DFT results

r2SCAN+rVV10 with HSE06 band edges predicts that a missing Mg atom (V$_{Mg}$) in ordered Mg$_{0.25}$Hg$_{0.75}$S in P$\bar{4}$3m, no. 215 (under the most favorable growth conditions for the defect) has a defect formation energy at the valence band maximum (q = +4) of -0.94 eV, a defect formation energy at the valence band maximum (q = +3) of -0.23 eV, a defect formation energy at the valence band maximum (q = +2) of 0.05 eV, a defect formation energy at the valence band maximum (q = +1) of 1.12 eV, a defect formation energy at the valence band maximum (q = 0) of 1.55 eV and a defect formation energy at the valence band maximum (q = -2) of 3.17 eV.